{"formula": "Sr2ScO4", "sg": "I4/mmm", "xc": "rMS-RPBEl", "unit-cell volume (Z = 2) [Å³]": 219.8}
{"formula": "Li2CuCl3", "sg": "P-3m1", "xc": "PET-OMat-S (machine-learned potential)", "unit-cell volume (6 atoms) [Å³]": 101.5, "volume per atom [Å³]": 16.91}
{"formula": "ThSe3", "sg": "P2_1/m", "xc": "MACE-MPA-0+D3(BJ) (machine-learned potential)", "remark": "doubtful", "unit-cell volume [Å³]": 226.8, "number of atoms in the cell": 8}
{"formula": "ZrRh", "sg": "Pm-3m", "xc": "WC", "unit-cell volume (Z = 1) [Å³]": 34.71}
{"formula": "K3NaAg4(NO3)4F4", "sg": "Pm", "xc": "r2SCAN", "unit-cell volume (28 atoms) [Å³]": 403.2, "volume per atom [Å³]": 14.40}
{"formula": "Cs3H2F", "sg": "P-3m1", "xc": "r2SCAN", "unit-cell volume (Z = 1) [Å³]": 182.1, "volume per atom [Å³]": 30.35}
{"formula": "CuZn(SeO3)2", "sg": "P2_1/c", "xc": "r2SCAN", "unit-cell volume (Z = 2) [Å³]": 233.8, "volume per atom [Å³]": 11.69}
{"formula": "Ta10B10Sb", "sg": "Cmmm", "xc": "r²SCAN+rVV10", "unit-cell volume (Z = 2) [Å³]": 495.2, "volume per atom [Å³]": 11.79}
{"formula": "Ag2Ga3Sn3", "sg": "C222", "xc": "SevenNet-l3i5 (machine-learned potential)", "unit-cell volume [Å³]": 356.6, "number of atoms in the cell": 16}
{"formula": "CdHgZn2S4", "sg": "Fmm2", "xc": "N12", "unit-cell volume [Å³]": 705.1, "number of formula units Z": 4, "volume per atom [Å³]": 22.03}
{"formula": "Nb2MoO6", "sg": "Pna21", "xc": "HSE06", "unit-cell volume [Å³]": 417.6, "number of atoms in the cell": 36, "volume per atom [Å³]": 11.60}
{"formula": "cubic inverse perovskite Ca3SiO", "xc": "PBE", "unit-cell volume (5 atoms) [Å³]": 104.9}